Compound  Space group  Functional  r²SCAN energy gap without spin-orbit interaction [eV]
C5H5Cl2N3  Iba2  r²SCAN  2.90
MgZrRhAl  F-43m  r²SCAN  0.72
Cs2NaCoH6  P-3m1  r²SCAN  2.36
Lu2Mo3O12  P-421m  r²SCAN  3.92